DFT results

Task: estimate the HSEsol result for monoclinic TiCr3C2N2 [#12].
Answer: cell volume (Z = 2) 132.1 Å³

Q: What does r²SCAN give for orthorhombic HfAuGa [#62]?
A: The cell volume V (12 atoms) is 211.7 Å³ and the volume per atom is 17.64 Å³.

Q: What does rigid-ion Morse (force field) give for orthorhombic ordered Zr0.25Ti0.75O2 [#21]?
A: The cell volume V (24 atoms) is 291.5 Å³.

Task: estimate the r2SCAN+rVV10 result for trigonal ZrZn2Ge2 [#164].
Answer: unit cell volume (Z = 1) 91.00 Å³

Q: What does r2SCAN+D3(BJ) give for Cd4Se3Te [Pmm2]?
A: The unit cell volume is 238.7 Å³ and the number of formula units Z is 1.

Task: estimate the MACE-MPA-0 (machine-learned potential) result for trigonal In2GaPSb2 [#156].
Answer: volume of the conventional unit cell 183.9 Å³ and number of atoms in the cell 6

Q: What does r²SCAN give for Cd2LaS3 [P-3m1]?
A: The volume of the unit cell is 134.7 Å³ and the number of atoms in the cell is 6.

Task: estimate the r²SCAN result for LiAlS2 [R3m].
Answer: unit cell volume (hexagonal axes) 208.3 Å³ and number of formula units Z 3

Task: estimate the r2SCAN+rVV10 result for tetragonal Ag2ZnI4 (silver tetraiodozincate) [#82].
Answer: unit cell volume (14 atoms) 480.5 Å³

Task: estimate the GGA-PBEsol result for orthorhombic Li2SiO3 (lithium metasilicate) [#36].
Answer: cell volume 235.4 Å³ and number of formula units Z 4

Task: estimate the RPBE result for rhombohedral VGe2Sb [#160].
Answer: volume of the unit cell (hexagonal axes) 251.7 Å³ and number of formula units Z 3

Q: What does r²SCAN give for D019 Mn3Sn?
A: The unit cell volume is 132.0 Å³ and the number of atoms in the cell is 8.

Task: estimate the r²SCAN result for Ta3MnFe8 [R3m].
Answer: volume of the conventional unit cell (hexagonal axes, Z = 3) 475.6 Å³

Task: estimate the LDA result for trigonal InGaN2 [#156].
Answer: unit cell volume 52.23 Å³ and number of formula units Z 1

Q: What does GGA-PBE give for orthorhombic calcium bromide?
A: The unit cell volume (6 atoms) is 204.3 Å³.

Task: estimate the r²SCAN result for MnFe2Ni [I4/mmm] (remark: doubtful: it relaxed to a cell whose proportions differ from the given one's by over 8%).
Answer: conventional cell volume 96.83 Å³ and number of formula units Z 2

Task: estimate the r2SCAN+U result for α-MnMoO4 [C2/m].
Answer: unit cell volume (48 atoms) 690.2 Å³

Task: estimate the HSE result for tetragonal FeIr3 [#123].
Answer: unit cell volume (4 atoms) 55.21 Å³

Q: What does GGA-PBE give for sperrylite (platinum diarsenide)?
A: The unit-cell volume is 223.8 Å³ and the number of formula units Z is 4.

Task: estimate the MACE-MPA-0 (machine-learned potential) result for orthorhombic LiSH (lithium hydrosulfide) [#40].
Answer: volume of the unit cell 191.3 Å³ and number of formula units Z 4

Q: What does r²SCAN give for hexagonal VMoN2 [#187]?
A: The cell volume V (Z = 2) is 74.25 Å³.

Q: What does LDA give for tetragonal CaAgO2 [#123]?
A: The volume of the conventional unit cell (Z = 1) is 50.58 Å³.

Task: estimate the r²SCAN result for orthorhombic ThHfAsTe2 [#63].
Answer: cell volume V 555.0 Å³ and number of atoms in the cell 20

Task: estimate the r²SCAN result for triclinic CaCuP2O7 [#2].
Answer: unit cell volume (Z = 2) 254.5 Å³ and volume per atom 11.57 Å³

Task: estimate the r²SCAN result for tetragonal HfTiMnRh [#99].
Answer: unit cell volume 60.12 Å³ and number of atoms in the cell 4

Task: estimate the r2SCAN+rVV10 result for alpha-magnesium chloride.
Answer: cell volume (hexagonal axes, Z = 3) 197.7 Å³

Q: What does r²SCAN give for MgAl4 [I4/mmm]?
A: The volume of the conventional unit cell (Z = 2) is 170.2 Å³.

Task: estimate the HSE result for rhombohedral SrGeF [#166].
Answer: cell volume V (hexagonal axes) 377.5 Å³ and number of formula units Z 6

Task: estimate the GGA-PBE result for AuCu3-type ScIn3 [#221].
Answer: unit cell volume (4 atoms) 93.55 Å³ and volume per atom 23.39 Å³

Task: estimate the rSCAN result for trigonal Pb3S2Te [#164].
Answer: cell volume 347.7 Å³ and number of atoms in the cell 12

Task: estimate the r2SCAN+rVV10 result for beta-K2Te2 [P63/mmc].
Answer: unit cell volume (Z = 2) 324.8 Å³

Task: estimate the MACE-MPA-0 (machine-learned potential) result for trigonal Ba3Sc2ZrO9 [#164].
Answer: volume of the conventional unit cell 225.9 Å³, number of formula units Z 1 and volume per atom 15.06 Å³